First-principles data

Al₂BPAs₂ (No. 156), at 9 GPa; revM11; calculated band gap Eg 5.5 eV
MgV₄S₈ (No. 166); r2SCAN meta-GGA; Vzz at the Mg nucleus -0.35 ×10²¹ V/m²; asymmetry parameter of the electric field gradient at Mg 0.00; size of the Mg NMR quadrupolar coupling CQ 1.70 MHz; position of the highest-frequency peak in the magnesium NQR spectrum 0.510 MHz
chalcopyrite Ga₀.₅Al₀.₅P; r2SCAN meta-GGA; me* (DOS) 0.90 m_e; CB effective density of states at 300 K 2.1e+19 per cm³; spacing of the two lowest CBs 0.00 eV; effective mass (holes) 0.51 m_e; hole density-of-states effective mass 1.7 m_e; effective density of states in the valence band at 300 K 5.4e+19 per cm³
Ba₂GeBiAs (No. 11); r2SCAN+rVV10; color coordinate L* 65; a* coordinate in CIELAB color space 0.00; b* value -2; CIELAB chroma 2
MgPt₃Ga₂ (No. 191); r2SCAN meta-GGA; size of the Ga NMR quadrupolar coupling CQ 41.1 MHz; position of the highest-frequency peak in the gallium NQR spectrum 20.6 MHz
AuCu₂PSe₄ (No. 121); optB88-vdW; volume 23 Å³/atom
ScTa₂Zn₆ (No. 191); PET-OMat-S (machine-learned potential); formation energy -0.1 eV atom⁻¹
BaGe₂P₂ (No. 105); r2SCAN meta-GGA; one-dimensional rms displacement of Ba atoms at 298 K 0.117 Å; one-dimensional rms displacement of Ge atoms at 298 K 0.087 Å; one-dimensional rms displacement of P atoms at 298 K 0.095 Å
bixbyite-type Fe₂O₃; r2SCAN+U; phonon cut-off frequency ν_max 669 cm^-1; average phonon wavenumber 358 cm^-1; Debye temperature from the mean phonon frequency 687 K; widest phononic band gap 0 cm^-1; energy of zero-point lattice vibrations 66.6 meV per atom; mass-specific isochoric heat capacity at 298 K 0.602 kJ/(kg K); vs expt.: Fe2O3 (R-3c): Debye temperature 660 K (calorimetric, low-temperature limit)
Na₂RaSi₂O₆ (No. 4); r2SCAN meta-GGA; Si 3p PDOS per atom integrated over occupied states 0.9; silicon 3p band centre (filled states only, valence band top at zero) -3.86 eV; O 2p PDOS per atom integrated over occupied states 5.2; oxygen 2p band centre (filled states only, valence band top at zero) -2.05 eV
Co₃GaAl₂Zn (No. 12); vdW-DF2; calculated band gap Eg 0.0 eV
TiIr₃(110) (Pm-3m)/SnO₂(110) (P4₂/mnm) interface; r2SCAN+rVV10; shortest distance across the interface 1.89 Å; interfacial dipole shift -1.76 eV
La₃Pt₄P₄ (No. 71); r2SCAN meta-GGA; imaginary part of the interband dielectric function at 0.5 eV 34; imaginary part of the interband dielectric function at 0.75 eV 26; imaginary part of the interband dielectric function at 1 eV 27; imaginary part of the interband dielectric function at 1.25 eV 19; imaginary part of the interband dielectric function at 1.5 eV 17; imaginary part of the interband dielectric function at 2 eV 13
CaLa₃Al₈ (No. 160); r2SCAN meta-GGA; width of the photon-energy range with hyperbolic dispersion 0.00 eV; interband ε2 averaged over 800–2500 nm 51
BeCN₂ (No. 122); r2SCAN meta-GGA; calculated lowest direct band-gap energy E_dir 4.918 eV
AlGaAs₂(001) (P-4m2) [zincblende (100)] on a Na₂Se(111) (Fm-3m) substrate; r2SCAN+rVV10 with HSE06 band edges; valence band discontinuity ΔEv (positive if higher in AlGaAs₂) 1.07 eV; conduction band discontinuity ΔEc (positive if higher in AlGaAs₂) -0.13 eV